Simulation summary

| Compound | Space group | Case | Method | Result | observed |
|---|---|---|---|---|---|
| walstromite (Ca2BaSi3O9) | - | - | r2SCAN+rVV10 | total magnetic moment per atom 0.0 μB/atom | - |
| Al4C3(0001)/Bi2TeO5(100) | - | - | r2SCAN+rVV10 with HSE06 band edges | valence-band offset (Al4C3 minus Bi2TeO5) 2.53 eV; conduction-band offset (Al4C3 minus Bi2TeO5) 1.59 eV | - |
| Al2ScSi2 | P-3m1, #164 | - | PET-OMAD-S (machine-learned potential) | formation enthalpy -0.3 eV per atom | - |
| CaS | P6_3/mmc, #194 | - | HSE | calculated bandgap energy 3.7 eV | CaS (NaCl type, Fm-3m): band gap 4.43 eV (single crystal, 2 K, indirect, X conduction band to Γ valence band) |
| Ni4NaP3 | P4/mmm, #123 | - | r²SCAN | bare plasma frequency ω_pl 4.65 eV; v_F,rms 4.31 ×10⁵ m/s; ρλ 10.1 ×10⁻¹⁶ Ω m²; minimum unscreened plasma frequency 3.32 eV; largest intraband plasma frequency 5.19 eV; ρ_0λ along the best axis 8.23 ×10⁻¹⁶ Ω m² | - |
| Sn4CoMn | I422, #97 | - | r²SCAN | per-atom electron population of the occupied Sn(5p) states 2.6; occupied Sn 5p band centre relative to E_F -3.80 eV | - |
| Al19Co6 | C2/m, #12 | - | r²SCAN | formation enthalpy -0.3 eV per atom | - |
| PdSr2O4 | Pbam, #55 | - | r2SCAN with spin–orbit coupling | VB spin splitting 0.00 meV; valence-band linear Rashba/Dresselhaus spin-splitting coefficient 0.00 eV Å; conduction-electron spin splitting 0.00 meV; linear spin-splitting coefficient of the conduction band 0.00 eV Å | - |
| C10H7N3O5Zn | Cc, #9 | - | r2SCAN+rVV10 shifted to the HSE06 gap | direct absorption onset at α = 1 μm⁻¹ 4.68 eV; calculated onset–gap separation (E_onset − E_gap) 0.03 eV; direct absorption onset at α = 10 μm⁻¹ 4.72 eV; α_dir(589 nm) 0.00 per μm; limiting efficiency of a 0.5-micrometre-thick solar cell based on the direct absorption spectrum 0.0 % | - |
| ZnKAs | P6_3/mmc, #194 | - | G₀W₀@r2SCAN (with r2SCAN's spin-orbit coupling added) | calculated spin-orbit-corrected G0W0 minimum direct gap 1.39 eV; calculated direct QP gap minus fundamental QP gap (G_0W_0, SOC included) 0.00 eV | - |
| Pb2ScPaO6 | C2/m | - | r2SCAN with spin–orbit coupling | r2SCAN band gap with spin-orbit coupling 1.99 eV | - |
| Cm3Ta2N6 | I4/mmm, #139 | - | r²SCAN | shortest Ta–N bond length 1.94 angstrom; d_NN(Cm–N) 2.32 angstrom | - |
| Ir4GaAl3 | P4/mmm | - | r²SCAN | unscreened Drude plasma frequency ħω_p 4.33 eV; minimum Drude plasma frequency over polarization directions 4.19 eV; position of the lowest plasmon resonance 21.75 eV; solar energy absorption of an opaque layer 49 %; daylight transmission at 10 nm thickness 32 %; bandwidth of hyperbolic dispersion 0.00 eV | - |
| In2Ni | I4/mcm, #140 | - | PET-OMat-S (machine-learned potential) | frequency of the lowest Γ-point optical mode (negative values denote imaginary frequencies) 64.16 1/cm | - |
| Co2P2O7 | P2_1/c, #14 | for T = 300 K | r2SCAN+U | cutoff frequency for 50% of the phonon heat transport 70 1/cm; cutoff frequency for 90% of the phonon heat transport 269 1/cm | - |
| SnNiAuIn | P3m1, #156 | V_Sn^{0} defect (site 2 of 3), 36-atom host supercell | HSE | near-Fermi-level density of states (DOS, window half-width ≈ 0.4 eV) 0.329 states/eV per atom | - |